First-principles data

Q: What does r2SCAN+rVV10 give for the hafnium ditelluride/1L-α-In2Se3 (octahedral indium down) contact?
A: The rigid work of separation is 0.284 J/m2, the out-of-plane spacing between the 2D layer and the electrode is 3.30 Å, the contact work function is 4.89 eV and the vacuum level shift on adding the 2D layer is -0.951 eV.

Task: estimate the r2SCAN+rVV10 result for the vanadium (110)/1L-HfS2 contact (remark: the sheet didn't stay whole).
Answer: rigid work of separation 2.96 J/m2, out-of-plane spacing between the 2D layer and the electrode 1.76 Å, contact work function 4.96 eV and vacuum level shift on adding the 2D layer 0.100 eV

Q: What does r2SCAN+rVV10 give for monolayer PtSe2 on NbS2?
A: The rigid work of separation is 0.311 J/m2, the out-of-plane spacing between the 2D layer and the electrode is 3.194 Å, the contact work function is 6.305 eV and the vacuum level shift on adding the 2D layer is -0.601 eV.

Q: What does r2SCAN+rVV10 give for the rhenium (0001)/1L-MoSe2 contact?
A: The rigid work of separation is 1.37 J/m2, the out-of-plane spacing between the 2D layer and the electrode is 2.52 Å, the contact work function is 5.06 eV and the vacuum level shift on adding the 2D layer is -0.628 eV.

Q: What does r2SCAN+rVV10 give for the molybdenum (110)/1L-GeS contact (remark: the sheet didn't stay whole)?
A: The rigid work of separation is 4.971 J/m2, the out-of-plane spacing between the 2D layer and the electrode is 2.047 Å, the contact work function is 4.700 eV and the vacuum level shift on adding the 2D layer is -0.263 eV.

Task: estimate the r2SCAN+rVV10 result for the tantalum disulfide/1L-WS2 contact.
Answer: rigid work of separation 0.299 J/m2, out-of-plane spacing between the 2D layer and the electrode 3.311 Å, contact work function 6.138 eV and vacuum level shift on adding the 2D layer -0.330 eV

Task: estimate the r2SCAN+rVV10 result for monolayer GeSe on VS2.
Answer: rigid work of separation 0.364 J/m2, out-of-plane spacing between the 2D layer and the electrode 3.21 Å, contact work function 5.66 eV and vacuum level shift on adding the 2D layer -0.583 eV

Q: What does r2SCAN+rVV10 give for the titanium (0001)/1L-PtTe2 contact?
A: The rigid work of separation is 2.248 J/m2, the out-of-plane spacing between the 2D layer and the electrode is 2.379 Å, the contact work function is 4.673 eV and the vacuum level shift on adding the 2D layer is 0.003 eV.

Q: What does r2SCAN+rVV10 give for monolayer MoTe2 on Y(0001)?
A: The rigid work of separation is 1.76 J/m2, the out-of-plane spacing between the 2D layer and the electrode is 2.65 Å, the contact work function is 3.32 eV and the vacuum level shift on adding the 2D layer is 1.06 eV.

Task: estimate the r2SCAN+rVV10 result for monolayer GaTe on Co(10-10).
Answer: rigid work of separation 1.04 J/m2, out-of-plane spacing between the 2D layer and the electrode 2.26 Å, contact work function 4.82 eV and vacuum level shift on adding the 2D layer -0.650 eV